Simulation summary

formula; space group; method; result
Li2CuGe; F-43m; PBE+D3; "volume of the unit cell 202.5 Å³; number of atoms in the cell 16"
KFeO(CO3); Pnma; r²SCAN+U; "unit-cell volume 353.6 Å³; number of atoms in the cell 28"
monoclinic SnSi4GeC4; Cm; PET-OMAD-S (machine-learned potential); "unit-cell volume (20 atoms) 260.2 Å³; volume per atom 13.01 Å³"
orthorhombic SnInAg; Imm2; DFT (PBEsol); "unit cell volume 134.8 Å³; number of formula units Z 2"
orthorhombic ZnK2; Pnma; r²SCAN+rVV10; "unit-cell volume (Z = 4) 619.6 Å³; volume per atom 51.63 Å³"
tetragonal AlSc2N3; I4/mmm; DFT (PBEsol); "unit cell volume 124.1 Å³; number of atoms in the cell 12"
tetragonal Li3CsCl4; I-4m2; DFT (r2SCAN); "cell volume 385.3 Å³; number of formula units Z 2"
antiperovskite Sc3BIn; Pm-3m; PET-OMAD-S (machine-learned potential); volume of the conventional unit cell (5 atoms) 99.62 Å³
ε-iron monosilicide; P2_13; TPSS; "unit-cell volume 85.68 Å³; number of atoms in the cell 8"
cubic NiTiSb; F-43m; PBE0; "cell volume 209.0 Å³; number of formula units Z 4; volume per atom 17.42 Å³"
tetragonal AuScGe; P4_222; DFT (PBEsol); "volume of the unit cell 252.5 Å³; number of atoms in the cell 12"
hexagonal In3PtRhTi3; P-6; DFT (r2SCAN); "cell volume V 142.7 Å³; number of atoms in the cell 8; volume per atom 17.84 Å³"
tetragonal Ag4Ni5; I4/m; EAM (force field); unit cell volume (18 atoms) 259.4 Å³
hexagonal Al2Zn4O7; P6_3/mmc; DFT (r2SCAN); "conventional cell volume 276.9 Å³; number of atoms in the cell 26"
NaSe; C2/m; DFT-LDA; "cell volume 181.1 Å³; number of atoms in the cell 8"
Y2Hf2GeSi; P4mm; SOGGA11; conventional cell volume (6 atoms) 142.4 Å³
tetragonal Au14CrMg; P4/mmm; DFT (r2SCAN); "unit cell volume 277.6 Å³; number of formula units Z 1; volume per atom 17.35 Å³"
triclinic C6H12N2O2S; P-1; r²SCAN+rVV10; cell volume (46 atoms) 380.9 Å³
PrPdSn; Pnma; DFT (r2SCAN); "unit cell volume (Z = 4) 286.8 Å³; volume per atom 23.90 Å³"
orthorhombic perovskite sodium manganese trifluoride; -; r²SCAN+U; "cell volume V 252.4 Å³; number of formula units Z 4"
MgCdSTe; R3m; DFT (r2SCAN); "conventional cell volume (hexagonal axes) 695.0 Å³; number of formula units Z 6"
monoclinic In4NP2As; Pm; DFT (r2SCAN); "volume of the conventional unit cell 187.5 Å³; number of atoms in the cell 8"
orthorhombic AlWSe4; Cmmm; BEEF-vdW; "unit cell volume (Z = 2) 278.8 Å³; volume per atom 23.23 Å³"
monoclinic LaCsTe2; C2/m; r²SCAN+rVV10; "unit cell volume (40 atoms) 1704 Å³; volume per atom 42.59 Å³"
orthorhombic VInSr2S6; Pmm2; DFT (PBEsol); "unit cell volume 238.7 Å³; number of formula units Z 1"
orthorhombic NiCoF4; Cmmm; DFT (PBE); unit cell volume (12 atoms) 140.5 Å³
trigonal Mo2Ta3Nb4; P-3m1; MACE-MPA-0 (machine-learned potential); "volume of the unit cell 158.5 Å³; number of atoms in the cell 9; volume per atom 17.61 Å³"
orthorhombic In2CdBr4; Pbam; HSEsol; unit-cell volume (14 atoms) 448.8 Å³
orthorhombic La2SeS2; Pnma; r²SCAN+D4; volume of the conventional unit cell (Z = 4) 518.8 Å³
monoclinic lithium nickelate; P2_1/c; r²SCAN+U; "cell volume V 134.4 Å³; number of atoms in the cell 16"
triclinic Ru3As2P10; P1; SevenNet-l3i5 (machine-learned potential); "cell volume 245.8 Å³; number of formula units Z 1"
monoclinic Cu2CsF5; P2_1/c; r²SCAN+U; "cell volume V (32 atoms) 492.2 Å³; volume per atom 15.38 Å³"